First-principles data

Within r²SCAN, Ca2V2O7 (P-1) is found to have a constant-volume specific heat (Cv, 298 K) of 0.692 kJ/(kg K).
Within HISS, a neutral Sr vacancy (6-fold site) in Sr4HfO6 (R-3c) (44-atom cell) (remark: doubtful: the step to a band edge, which was taken from another method's bands, may not hold here) is found to have a computed HOMO-LUMO energy gap ΔEHL of 0.034 eV.
Within HSE06, interstitial Be (Be_i) diffusion in zincblende BAs (q = +2) (remark: this method missed its lab check) is found to have an Em (3D) of 1.28 eV.
PuCeBr6 (C2/m) was studied in r2SCAN+rVV10, where its electron effective mass m* (in-plane) equals 19 mₑ, its conduction-band density-of-states effective mass equals 14 mₑ, its effective DOS Nc (T = 300 K) equals 1.3e+21 cm^-3, its spacing of the two lowest conduction bands in the spin channel of the CBM equals 0.03 eV, its separation between the spin-up and spin-down conduction band minima equals 1.33 eV and its valence-band density-of-states effective mass equals 24 mₑ.
Ca2Sr2BaF10 (I4/mmm) was studied in r²SCAN, where its C11 equals 114 GPa, its C12 equals 59.3 GPa, its C13 equals 48.4 GPa, its C33 equals 144 GPa, its C44 equals 29.1 GPa and its C66 equals 42.8 GPa.
Within r2SCAN + spin-orbit coupling, conduction-band electrons in β-TeO2 is found to have a 600 K Seebeck coefficient when doped to 1e+18 carriers per cubic centimeter of -652 uV/K, a 600 K Seebeck coefficient when doped to 1e+19 carriers per cubic centimeter of -454 uV/K, a 600 K Seebeck coefficient when doped to 1e+20 carriers per cubic centimeter of -261 uV/K and a 600 K Seebeck coefficient when doped to 1e+21 carriers per cubic centimeter of -103 uV/K.
Within r²SCAN, La12Co6Cu (Im-3) is found to have a D(EF) of 0.90 per eV per atom.
Pt2SrAs2 (I4/mmm) was studied in LDA, where its formation energy from the elements equals -0.8 eV per atom.
Ba3Si4 (P42/mnm) was studied in r2SCAN + spin-orbit coupling (remark: The undoped crystal's own electrons and holes change the coefficient by 10 μV/K or more up to 10¹⁹ per cm³ at 300 K, up to 10²⁰ at 600 K and up to 10²¹ at 900 K, and the second set's often at heavier doping and lower temperature too. Those values, of which some even have their sign reversed, hang on the gap, and on giving electrons and holes the same relaxation time. r2SCAN usually makes a gap too narrow. HSE06 gives these bands a gap of 0.33 eV), where its Seebeck coefficient α at 300 K without doping equals -67 uV/K, its Seebeck coefficient α at 600 K without doping equals -94 uV/K and its Seebeck coefficient α at 900 K without doping equals -128 uV/K.
V3ZrC (Pnma) was studied in r²SCAN, where its incompressibility equals 191 GPa.
InTe5 (Cm) was studied in r2SCAN+rVV10, where its EFG tensor eigenvalue Vzz for In equals 2.80 ×10²¹ V/m², its electric field gradient asymmetry η at the indium nucleus equals 0.46, its absolute value of eQV_zz/h at the indium nucleus equals 52.2 MHz and its highest pure quadrupole resonance frequency of indium equals 8.55 MHz.
Within r²SCAN, Co4Si (I4/m) is found to have an EFG tensor eigenvalue Vzz for Co of 1.11 ×10²¹ V/m², an electric field gradient asymmetry η at the cobalt nucleus of 0.28, an absolute value of eQV_zz/h at the cobalt nucleus of 11.3 MHz, a highest pure quadrupole resonance frequency of cobalt of 2.40 MHz, an EFG tensor eigenvalue Vzz for Si of 0.49 ×10²¹ V/m² and an electric field gradient asymmetry η at the silicon nucleus of 0.00.